Calculated properties

Q: What does DFT (r2SCAN) give for La8CoRh2Pt (space group P2/m)?
A: The mean spins with what they induce (Co) is 0.11 μB.

Q: What does r2SCAN+U give for KMn(CO3)F (space group P-6c2)?
A: The mean spins with what they induce (Mn) is 5 μB.

Q: What does r2SCAN+U give for Ba2NiF6 (space group Cmce)?
A: The mean spins with what they induce (Ni) is 2 μB.

Task: estimate the r2SCAN+U result for SrFeF5 (space group Immm).
Answer: mean spins with what they induce (Fe) 5 μB

Task: estimate the r2SCAN+U result for Na2CdCoO4 (space group I-4).
Answer: mean spins with what they induce (Co) 3 μB

Q: What does r2SCAN+U give for Li2CoW2O8 (space group P-1)?
A: The mean spins with what they induce (Co) is 3 μB.

Q: What does r2SCAN+U give for FeIn2AlO6 (space group R3)?
A: The mean spins with what they induce (Fe) is 5 μB.

Q: What does DFT (r2SCAN) give for SrCu2O3 (space group Cmmm)?
A: The mean spins with what they induce (Cu) is 0.63 μB.

Task: estimate the r2SCAN+U result for SrCo(SeO4)2 (space group R-3).
Answer: mean spins with what they induce (Co) 3 μB

Q: What does r2SCAN+U give for Sr2ZrVO6 (space group P-1)?
A: The mean spins with what they induce (V) is 1 μB.

Task: estimate the r2SCAN+U result for MnP4O12 (space group P21/c).
Answer: mean spins with what they induce (Mn) 3 μB